Calculated properties

| compound | symmetry | theory | result |
|---|---|---|---|
| Cs3Sb2I9 | P63/mmc, No. 194 | r²SCAN+rVV10 | phonon entropy S_ph(50 K) 258 J/(mol K); phonon entropy S_ph(100 K) 462 J/(mol K); phonon entropy S_ph(200 K) 692 J/(mol K); phonon entropy S_ph(298 K) 829 J/(mol K); phonon entropy S_ph(600 K) 1072 J/(mol K); phonon entropy S_ph(1000 K) 1250 J/(mol K) |
| Al2PtTi | P4/mmm, No. 123 | r2SCAN meta-GGA | lowest optical phonon frequency at Γ (imaginary shown as negative) 139.5 cm-1; mean linear thermal expansivity at 300 K 10.39 10⁻⁶/K; Grüneisen parameter at 300 K 2.007; C_p(300 K) 92.72 J/(mol K); S(298.15 K) 113.20 J/(mol K) |
| Ir2Zr3 | P-3m1, No. 164 | r2SCAN meta-GGA | energy above hull (E_hull) 51 meV per atom; cohesive energy (E_coh) 7.07 eV per atom; DOS at the Fermi level 0.58 per eV per atom; unenhanced Sommerfeld coefficient γ 6.85 mJ/(mol K²); density 10.67 g/cm3; formation energy per atom including spin-orbit coupling -0.803 eV per atom |
| InSc6As2Te3 | C2/m, No. 12 | r2SCAN meta-GGA | energy above hull (E_hull) 84 meV per atom; cohesive energy (E_coh) 4.52 eV per atom; DOS at the Fermi level 0.40 per eV per atom; unenhanced Sommerfeld coefficient γ 11.3 mJ/(mol K²); density 5.33 g/cm3; formation energy per atom including spin-orbit coupling -1.261 eV per atom |